First-principles data

According to DFT (r2SCAN), Ni2ZnAs (P2_1/c) has an energy above hull (E_hull) of 76 meV atom⁻¹, an E_coh of 3.62 eV per atom, an electronic density of states at the Fermi level N(EF) of 0.39 per eV per atom, a bare linear specific-heat coefficient γb of 3.68 mJ/(mol K²) and a ρ_calc of 8.07 g/cm³. According to DFT (r2SCAN), RbFeRhAs2 (I-4m2) has an energy above hull (E_hull) of 49 meV atom⁻¹, an E_coh of 3.82 eV per atom, an electronic density of states at the Fermi level N(EF) of 0.03 per eV per atom, a bare linear specific-heat coefficient γb of 0.40 mJ/(mol K²) and a ρ_calc of 5.78 g/cm³. According to DFT (r2SCAN), Sr8Ga2Sn (C2/m) has an energy above hull (E_hull) of 41 meV atom⁻¹, an E_coh of 2.47 eV per atom, an electronic density of states at the Fermi level N(EF) of 0.39 per eV per atom, a bare linear specific-heat coefficient γb of 10.0 mJ/(mol K²), a ρ_calc of 3.70 g/cm³ and a DFT+SOC formation energy of -0.353 eV per atom. At the DFT (r2SCAN) level, Ca2RhGa2 (C2/m) shows an energy above hull (E_hull) of 28 meV atom⁻¹, an E_coh of 3.70 eV per atom, an electronic density of states at the Fermi level N(EF) of 0.44 per eV per atom, a bare linear specific-heat coefficient γb of 5.20 mJ/(mol K²) and a ρ_calc of 4.83 g/cm³.